Simulation summary

Sr2AgO4 in I4/mmm | HSE06 | volume of the unit cell 201.6 Å³ | number of atoms in the cell 14
WAlS4 in Cmmm | PBEsol | volume of the unit cell 223.1 Å³ | number of formula units Z 2